Computed values

Q: What does r2SCAN give for B3 strontium telluride?
A: The unit cell volume (8 atoms) is 413.2 Å³ and the volume per atom is 51.65 Å³.

Task: estimate the r2SCAN result for K3Nb(O2)4 (I-42m).
Answer: cell volume (Z = 2) 359.8 Å³ and volume per atom 14.99 Å³

Q: What does r2SCAN+rVV10 give for monoclinic C9H8Br2O (P21/c)?
A: The volume of the unit cell (Z = 4) is 888.0 Å³.

Q: What does PET-OMat-S (machine-learned potential) give for tetragonal Nb3W4Mo (P4/mmm)?
A: The conventional cell volume is 134.6 Å³, the number of atoms in the cell is 8 and the volume per atom is 16.82 Å³.